First-principles data

formula & space group & functional & result \\
\hline
orthorhombic Cu$_2$GeTe$_2$Se & Imm2, #44 & r²SCAN+rVV10 & states at the Fermi level per eV per atom of its element (Cu 3d) 0.15; states at the Fermi level per eV per atom of its element (Ge 4s) 0.048; states at the Fermi level per eV per atom of its element (Ge 4p) 0.095; states at the Fermi level per eV per atom of its element (Te 5s) 0.005; states at the Fermi level per eV per atom of its element (Te 5p) 0.26; states at the Fermi level per eV per atom of its element (Se 4p) 0.15 \\
hexagonal NbIrGa intermetallic & P$\bar{6}$m2, #187 & DFT-r2SCAN & states at the Fermi level per eV per atom of its element (Nb 4d) 0.61; states at the Fermi level per eV per atom of its element (Ir 5d) 0.27; states at the Fermi level per eV per atom of its element (Ga 4s) 0.016; states at the Fermi level per eV per atom of its element (Ga 4p) 0.16 \\
BaPdZnSb2 & P4/nmm & r²SCAN+rVV10 & states at the Fermi level per eV per atom of its element (Ba 5d) 0.15; states at the Fermi level per eV per atom of its element (Pd 4d) 0.27; states at the Fermi level per eV per atom of its element (Zn 3d) 0.005; states at the Fermi level per eV per atom of its element (Sb 5s) 0.037; states at the Fermi level per eV per atom of its element (Sb 5p) 0.31 \\
Sc2TiPd3 & Cmmm & DFT-r2SCAN & states at the Fermi level per eV per atom of its element (Sc 3d) 0.67; states at the Fermi level per eV per atom of its element (Ti 3d) 1.24; states at the Fermi level per eV per atom of its element (Pd 4d) 0.19 \\
tetragonal ErGa$_6$ intermetallic & P4/nbm, #125 & DFT-r2SCAN & states at the Fermi level per eV per atom of its element (Er 5d) 0.24; states at the Fermi level per eV per atom of its element (Ga 4s) 0.029; states at the Fermi level per eV per atom of its element (Ga 4p) 0.11 \\
tetragonal WAl intermetallic & P4/nmm, #129 & DFT-r2SCAN & states at the Fermi level per eV per atom of its element (W 5d) 0.57; states at the Fermi level per eV per atom of its element (Al 3p) 0.14 \\
BaPd12Ge6 & R-3m & DFT-r2SCAN & states at the Fermi level per eV per atom of its element (Ba 5d) 0.82; states at the Fermi level per eV per atom of its element (Pd 4d) 0.28; states at the Fermi level per eV per atom of its element (Ge 4s) 0.065; states at the Fermi level per eV per atom of its element (Ge 4p) 0.53 \\
Zr3NiPt2ZnIn2 & Amm2 & DFT-r2SCAN & states at the Fermi level per eV per atom of its element (Zr 4d) 0.39; states at the Fermi level per eV per atom of its element (Ni 3d) 0.31; states at the Fermi level per eV per atom of its element (Pt 5d) 0.12; states at the Fermi level per eV per atom of its element (Zn 3d) 0.005; states at the Fermi level per eV per atom of its element (In 5s) 0.019; states at the Fermi level per eV per atom of its element (In 5p) 0.24 \\
La2CoCuZn & P21/m & DFT-r2SCAN & states at the Fermi level per eV per atom of its element (La 5d) 0.86; states at the Fermi level per eV per atom of its element (La 4f) 0.094; states at the Fermi level per eV per atom of its element (Co 3d) 0.58; states at the Fermi level per eV per atom of its element (Cu 3d) 0.068; states at the Fermi level per eV per atom of its element (Zn 3d) 0.008 \\
CaAg2Al & Pnma & DFT-r2SCAN & states at the Fermi level per eV per atom of its element (Ca 3d) 0.32; states at the Fermi level per eV per atom of its element (Ag 4d) 0.044; states at the Fermi level per eV per atom of its element (Al 3p) 0.55 \\
Ti4Ir3Cu & Fmmm & DFT-r2SCAN & states at the Fermi level per eV per atom of its element (Ti 3d) 0.96; states at the Fermi level per eV per atom of its element (Ir 5d) 0.32; states at the Fermi level per eV per atom of its element (Cu 3d) 0.089 \\
orthorhombic Hf$_4$CoCu$_3$ intermetallic & Pmm2, #25 & DFT-r2SCAN & states at the Fermi level per eV per atom of its element (Hf 5d) 0.95; states at the Fermi level per eV per atom of its element (Co 3d) 0.38; states at the Fermi level per eV per atom of its element (Cu 3d) 0.13 \\
monoclinic MnFe intermetallic & Cm, #8 & DFT-r2SCAN & states at the Fermi level per eV per atom of its element (Mn 3d) 0.42; states at the Fermi level per eV per atom of its element (Fe 3d) 0.69 \\
tetragonal YMg$_4$Cu$_2$ intermetallic & P4$_2$/mnm, #136 & DFT-r2SCAN & states at the Fermi level per eV per atom of its element (Y 4d) 1.46; states at the Fermi level per eV per atom of its element (Cu 3d) 0.071 \\
monoclinic TaNb$_4$Al intermetallic & C2/m, #12 & DFT-r2SCAN & states at the Fermi level per eV per atom of its element (Ta 5d) 0.56; states at the Fermi level per eV per atom of its element (Nb 4d) 0.76; states at the Fermi level per eV per atom of its element (Al 3p) 0.31 \\
orthorhombic Ba$_2$Zn$_3$Bi$_4$ intermetallic & Cmce, #64 & r²SCAN+rVV10 & states at the Fermi level per eV per atom of its element (Ba 5d) 0.16; states at the Fermi level per eV per atom of its element (Zn 3d) 0.009; states at the Fermi level per eV per atom of its element (Bi 6s) 0.012; states at the Fermi level per eV per atom of its element (Bi 6p) 0.51 \\